The La 3d XPS peak of LaV3O9 (P2_1/m) (reference: fcc lanthanum, in space group 225) was studied in r²SCAN, where its initial-state contribution to the core-level shift equals -2.87 eV.
The La 3d core level of La10Si8O3 (P6/mmm) (reference: fcc lanthanum, in space group 225) was studied in r²SCAN, where its initial-state contribution to the core-level shift equals -0.10 eV.